Calculated properties

| Compound | Space group | Method | Result |
|---|---|---|---|
| In1 Li2 Mg1 | Fm3̄m | PET-MAD-S 1.6 (machine-learned potential) | volume of the unit cell 296.3 Å³; number of atoms in the cell 16; volume per atom 18.52 Å³ |
| Mn1 Ni1 | R3̄m | DFT (LDA) | unit cell volume (hexagonal axes, 6 atoms) 60.06 Å³; volume per atom 10.01 Å³ |
| α-MoB | - | rev-vdW-DF2 | conventional cell volume 165.2 Å³; number of atoms in the cell 16; volume per atom 10.32 Å³ |
| C2 Ge1 Sc6 Si1 | Fm3̄m | DFT-PBEsol | unit cell volume 675.9 Å³; number of formula units Z 4 |
| Au4 W1 | I4/m | hybrid DFT (HSE06) | unit cell volume (10 atoms) 169.3 Å³; volume per atom 16.93 Å³ |
| γ-TiCu | P4/nmm | DFT-PBEsol | unit-cell volume 55.43 Å³; number of formula units Z 2; volume per atom 13.86 Å³ |
| Cl1 Cs1 Li2 Te1 | I4mm | r2SCAN+rVV10 | unit cell volume (10 atoms) 284.8 Å³ |
| Hf2TiWNi2Si6 | Cm | PET-OMat-S (machine-learned potential) | unit cell volume (24 atoms) 360.1 Å³ |
| La2MgSb2 | P4/mbm | DFT (r2SCAN) | cell volume V (10 atoms) 306.0 Å³ |
| Ti3MoCu2 | P-3m1 | DFT-PBEsol | unit cell volume (Z = 1) 86.24 Å³ |
| In1 Ni1 | Cmcm | DFT (r2SCAN) | cell volume 126.6 Å³; number of atoms in the cell 8 |
| Al2 Cu2 S3 Se1 | C2 | DFT (r2SCAN) | unit-cell volume 305.3 Å³; number of formula units Z 2 |
| B11 TiAu | - | PET-OMAD-S (machine-learned potential) | unit cell volume (Z = 2) 65.57 Å³ |
| Mg1 Mo1 O4 | C2/c | DFT (r2SCAN) | cell volume V 272.1 Å³; number of atoms in the cell 24 |
| Co1 Nb2 O6 | P4₂/mnm | r2SCAN+rVV10 | unit cell volume 203.4 Å³; number of atoms in the cell 18; volume per atom 11.30 Å³ |
| Na3TiOF5 | P21 | DFT (r2SCAN) | conventional cell volume (20 atoms) 249.4 Å³ |
| Ge1 Si1 Ta1 | I4mm | DFT (LDA) | volume of the conventional unit cell 89.02 Å³; number of formula units Z 2 |
| LiBiSe2 | R-3m | DFT-PBEsol | unit cell volume (hexagonal axes, Z = 3) 281.0 Å³ |
| Mg2AgAl3 | P63/mmc | DFT (r2SCAN) | unit cell volume 216.6 Å³; number of formula units Z 2 |
| Ni2 V1 Zn1 | P4/mmm | SCAN+rVV10 | cell volume V 45.50 Å³; number of formula units Z 1; volume per atom 11.38 Å³ |
| Li4Fe(P3O9)2·4H2O | P-1 | r2SCAN+U | cell volume V 433.8 Å³; number of formula units Z 1 |
| Cl6 Sc1 Sr1 Tl1 | P3̄1c | r2SCAN+rVV10 | volume of the unit cell (Z = 2) 553.9 Å³ |
| ZrPdP | P-62m | DFT (r2SCAN) | cell volume (9 atoms) 144.4 Å³ |
| Cu1 Ga1 Se4 Zn2 | P222₁ | r2SCANh | cell volume V (Z = 2) 355.5 Å³; volume per atom 22.22 Å³ |